Computed values

vdW-DF2 gives Mn5Co [Amm2] a ΔHf of 0.00 eV per atom.
DFT-r2SCAN gives Mg2ZnGa8 [P4/mmm] an unscreened plasma frequency of 8.17 eV, a Fermi velocity vF (rms) of 12.0 ×10⁵ m/s, a ρλ of 9.26 ×10⁻¹⁶ Ω m², a smallest principal plasma frequency of 7.63 eV, a largest principal plasma frequency of 8.42 eV and a figure of merit ρλ along the optimal transport axis of 8.78 ×10⁻¹⁶ Ω m².
r2SCAN+U+rVV10 predicts that Rb3Hg2NiCl9 [P-3m1] has a convex hull distance ΔE_hull of 45 meV atom⁻¹, a volumetric mass density of 4.31 g/cm^3 and an energy of formation including the spin-orbit interaction of -1.411 eV per atom.
DFT (LDA) gives Ga2Se5 [I4/m] an average volume per atom of 23.3 Å³/atom.